Formula; Symmetry; Theory; Result
S4WZn; #13; PBEsol; "unit cell volume 244.7 Å³; number of formula units Z 2"
ordered In0.125Ga0.875N; #8; r2SCANh; cell volume V (32 atoms) 376.6 Å³
GeSi5C6; P3m1; GFN1-xTB (tight binding); "unit cell volume 137.4 Å³; number of atoms in the cell 12"
SeO2 (selenium dioxide); #19; PET-MAD-S 1.6 (machine-learned potential); conventional cell volume (12 atoms) 182.6 Å³
NaF (sodium fluoride); #194; r2SCAN; unit cell volume (4 atoms) 48.68 Å³
β-gold monoselenide; #12; r2SCAN+D3(BJ)-ATM+SOC; "unit cell volume 191.5 Å³; number of atoms in the cell 8"
O12PbSb4Zn; #162; PBEsol; volume of the conventional unit cell (Z = 1) 234.7 Å³
AsGa2N; #160; PET-MAD-S 1.6 (machine-learned potential); "unit cell volume (hexagonal axes) 206.9 Å³; number of atoms in the cell 12; volume per atom 17.24 Å³"
BaO6PbRu2; #44; LDA; unit cell volume (Z = 2) 240.3 Å³
CdO4PRb; #173; r2SCAN+rVV10; "cell volume 232.1 Å³; number of atoms in the cell 14"
CdO (cadmium oxide); #225; PBE; unit cell volume (Z = 4) 108.9 Å³
Hg3Te2I2; I213; r2SCAN+D3; "unit-cell volume 1007 Å³; number of formula units Z 4"
α-PbO2-type tin dioxide; #60; r2SCAN+D3(BJ); "conventional cell volume 141.3 Å³; number of formula units Z 4"
Ag2HfMgSe4; #164; PET-OMat-S (machine-learned potential); "unit cell volume 203.5 Å³; number of atoms in the cell 8"
CdGe2O2Br2; C2/m; LDA; "volume of the unit cell 271.1 Å³; number of atoms in the cell 14; volume per atom 19.37 Å³"
AsPbSbSi; #160; LDA; "unit-cell volume (hexagonal axes) 383.6 Å³; number of formula units Z 3"